{"formula": "Au2Cu3NiSn2", "sg": "Amm2, #38", "xc": "DFT (LDA)", "density of states N(E) averaged over approximately EF ± 0.2 eV [states/eV per atom]": 0.400}